Li4Sc3NpSe8 (space group R-3m) was studied in r2SCAN, where its electron effective mass m* equals 0.66 m_e.

Within r2SCAN, La₃WN₅ (space group I4/mcm) is found to have an electron effective mass m* of 1.50 m_e.

Within r2SCAN, Ba₂PtTiO₆ (space group Fm3̄m) is found to have an electron effective mass m* of 0.41 m_e.

Rb₄AgPu₃O₁₂ (space group Im3̄m) was studied in r2SCAN, where its electron effective mass m* equals 4.70 m_e.

Li₃Mg₂RuO₆ (space group C2/m) was studied in r2SCAN, where its electron effective mass m* equals 5.30 m_e.

Cs2TlRuF6 (space group Fm-3m) was studied in r2SCAN, where its electron effective mass m* equals 38.00 m_e.

Within r2SCAN, La₂Bi₂Ti₃O₁₂ (space group Fmm2) is found to have an electron effective mass m* of 0.67 m_e.

MgInAlS₄ (space group I4̄) was studied in r2SCAN, where its electron effective mass m* equals 0.34 m_e.

Within r²SCAN+rVV10, ZnGeF₄ (space group P1̄) is found to have an electron effective mass m* of 0.74 m_e.

Within r2SCAN, LiNbOsGe (space group F4̄3m) is found to have an electron effective mass m* of 0.36 m_e.

Within PBEsol, Mg₂PbCl₆ (space group P3̄1m) is found to have an electron effective mass m* of 0.83 m_e.

Cs₂YScTe₄ (space group P3̄m1) was studied in rSCAN, where its electron effective mass m* equals 0.64 m_e.